[r2SCAN meta-GGA] Na3LiSe2 in P-4m2: mean atomic volume = 24.2 Å^3/atom
[r²SCAN+rVV10 with HSE06 band edges] cubic RuSi(100)/rhombohedral InSe(0001) heterojunction: VBM of RuSi relative to InSe = 0.94 eV, CBM of RuSi relative to InSe = 0.52 eV